{"formula": "Rh2RuIrSe8", "sg": "P2/m, no. 10", "xc": "r2SCAN meta-GGA", "distance to the convex hull [meV per atom]": 71, "cohesive energy (E_coh) [eV atom⁻¹]": 4.13, "N(EF) [per eV per atom]": 0.69, "γ_band [mJ/(mol K²)]": 19.3, "crystallographic density Dx [g/cm3]": 8.18, "formation enthalpy with spin-orbit coupling [eV atom⁻¹]": -0.420}
{"formula": "CaMg2In2", "sg": "I4/mmm, no. 139", "xc": "r2SCAN meta-GGA", "distance to the convex hull [meV per atom]": 30, "cohesive energy (E_coh) [eV atom⁻¹]": 2.39, "N(EF) [per eV per atom]": 0.42, "γ_band [mJ/(mol K²)]": 5.00, "crystallographic density Dx [g/cm3]": 3.98}
{"formula": "Ca2MgAg4Al3", "sg": "P-4m2, no. 115", "xc": "r2SCAN meta-GGA", "distance to the convex hull [meV per atom]": 63, "cohesive energy (E_coh) [eV atom⁻¹]": 3.05, "N(EF) [per eV per atom]": 0.47, "γ_band [mJ/(mol K²)]": 11.1, "crystallographic density Dx [g/cm3]": 4.80}
{"formula": "manganese metal (Mn)", "sg": "C2/m, no. 12", "experiment": "Mn (I-43m): cohesive energy 282 kJ/mol, or 2.92 eV per atom; Mn (phase not stated): density 7.4 g/cm³ (293 K, one allotrope, not named); Mn (α, I-43m): Sommerfeld coefficient 13.8 mJ/(mol K²)", "xc": "r2SCAN meta-GGA", "distance to the convex hull [meV per atom]": 8, "cohesive energy (E_coh) [eV atom⁻¹]": 3.22, "N(EF) [per eV per atom]": 0.65, "γ_band [mJ/(mol K²)]": 1.53, "crystallographic density Dx [g/cm3]": 6.21}